First-principles data

r²SCAN gives OsMg2Y3 (space group P4/mmm, No. 123) a volume of the unit cell (Z = 1) of 152.1 Å³.
r²SCAN gives SnAg2F6 (space group P4_2/mnm, No. 136) a conventional cell volume of 294.7 Å³ and a number of atoms in the cell of 18.
GGA-PBEsol predicts that Li2TaNbO6 (space group R3) has a unit cell volume (hexagonal axes) of 315.3 Å³ and a number of formula units Z of 3.
r²SCAN gives AuCu4KS2 (space group P4/mmm, No. 123) a volume of the conventional unit cell of 147.5 Å³ and a number of formula units Z of 1.
r2SCAN+rVV10 gives Sc2CBr2 (space group R-3m, No. 166) a volume of the unit cell (hexagonal axes, Z = 3) of 298.4 Å³.
EAM (force field) gives Pt3W (space group Pmmm, No. 47) a cell volume (4 atoms) of 62.84 Å³ and a volume per atom of 15.71 Å³.
r²SCAN gives Ag2GeO3 (space group P212121) a unit cell volume (24 atoms) of 343.7 Å³ and a volume per atom of 14.32 Å³.
MACE-MPA-0 (machine-learned potential) predicts that Y2SbSe (space group C2/m, No. 12) has a cell volume V of 217.9 Å³ and a number of formula units Z of 2.
r²SCAN predicts that Ni7Sc (space group Fm-3m, No. 225) has a unit cell volume of 365.1 Å³ and a number of atoms in the cell of 32.
PET-OMAD-S+D3(BJ) (machine-learned potential) predicts that 2H-CdI2 (space group P-3m1) has a unit cell volume of 96.72 Å³ and a number of atoms in the cell of 3.
r2SCAN+rVV10 predicts that Bi3SbTe2 (space group C2/c, No. 15) has a unit cell volume of 782.9 Å³ and a number of atoms in the cell of 24.
r²SCAN gives ScCuBaSe3 (space group Cmcm, No. 63) a unit cell volume (24 atoms) of 579.4 Å³.
r²SCAN gives AlIrO4 (space group I4_1md, No. 109) a unit-cell volume (24 atoms) of 233.4 Å³.
HSE12 predicts that TiAlSi (space group Cmcm) has a unit cell volume of 176.4 Å³ and a number of atoms in the cell of 12.
LDA predicts that GeSi5 (space group C2/m, No. 12) has a volume of the conventional unit cell of 477.6 Å³ and a number of formula units Z of 4.
r²SCAN predicts that PrC6N9 (space group Cmcm, No. 63) has a unit cell volume of 946.6 Å³ and a number of atoms in the cell of 64.
r²SCAN predicts that pyrite-type NiS2 has a conventional cell volume of 185.3 Å³ and a number of atoms in the cell of 12.
r²SCAN gives Ti4CN3 (space group Pm-3m, No. 221) a conventional cell volume of 76.96 Å³ and a number of formula units Z of 1.
optB88-vdW predicts that CuIrZr (space group Cmcm, No. 63) has a unit cell volume (Z = 4) of 199.4 Å³ and a volume per atom of 16.62 Å³.
GGA-PBE gives NiFeB2 (space group Pmn2_1, No. 31) a unit cell volume (Z = 2) of 63.25 Å³ and a volume per atom of 7.907 Å³.
r2SCAN+rVV10 gives Zn3Se3·8H2O (space group P2_1, No. 4) a unit cell volume of 634.2 Å³, a number of formula units Z of 2 and a volume per atom of 10.57 Å³.
r²SCAN gives Zn8Pd24RhLa6Sr6 (space group Pm-3m, No. 221) a unit cell volume (Z = 1) of 912.6 Å³.
GGA-PBEsol predicts that In5ReLa (space group P4/mmm, No. 123) has a cell volume V (Z = 1) of 168.6 Å³.
LDA gives ZnRuHf2 (space group Fm-3m, No. 225) a cell volume (16 atoms) of 265.2 Å³.
r2SCAN+rVV10 gives corundum-type In2O3 (space group R-3c, No. 167) a volume of the conventional unit cell (hexagonal axes, Z = 6) of 379.2 Å³.
BEEF-vdW gives ZnCd2MgTe4 (space group Cm, No. 8) a conventional cell volume (16 atoms) of 558.1 Å³ and a volume per atom of 34.88 Å³.
GGA-PBEsol gives Ti5ZrC6 (space group C2/m, No. 12) a volume of the unit cell (24 atoms) of 249.5 Å³.
GGA-PBEsol predicts that EuLi2GeS4 (space group I-42m, No. 121) has a volume of the conventional unit cell (16 atoms) of 314.6 Å³.
r²SCAN gives Cu2CeSi2 (space group I4/mmm, No. 139) a cell volume V (Z = 2) of 164.0 Å³ and a volume per atom of 16.40 Å³.
BEEF-vdW gives SnPt4Sr (space group F-43m, No. 216) a conventional cell volume (Z = 4) of 477.8 Å³.
GGA-PBEsol predicts that NbTa5S8 (space group Pm, No. 6) has a unit cell volume of 261.3 Å³ and a number of atoms in the cell of 14.
PET-OMat-S (machine-learned potential) gives BiSbTe (space group P4/nmm, No. 129) a unit-cell volume (6 atoms) of 188.2 Å³.